DFT results

- Ti2RuGa3 [#194]: r²SCAN magnetic moment 0.00 μB/formula unit
- TaPdNi2Ge2 [#99]: PBEsol+SOC magnetic moment 0.23 μB/formula unit
- NaCrTc2O6 [Cm]: HSE magnetic moment 0.00 μB/formula unit
- zinc-blende GaP [#216]: r²SCAN magnetic moment 0.00 μB/formula unit
- Co2SnGeTe2 [#4]: GGA-PBE magnetic moment 0.00 μB/formula unit
- Cs2Zn3As3 [#189]: GGA-PBE magnetic moment 0.00 μB/formula unit
- BaSrCoWO6 [#216]: r²SCAN+U magnetic moment 0.00 μB/formula unit
- Ca8SnN2 [#71]: optB86b-vdW magnetic moment 0.00 μB/formula unit
- NiCo3Ru [#63]: GGA-PBEsol (remark: another spin order may be lower) magnetic moment 4.41 μB/formula unit
- Na2CuPdF8 [#65]: r²SCAN magnetic moment 0.00 μB/formula unit
- LiZnCoF6 [#102]: r²SCAN+U magnetic moment 0.00 μB/formula unit
- KPbPtBr6 [#1]: r²SCAN+rVV10 magnetic moment 0.00 μB/formula unit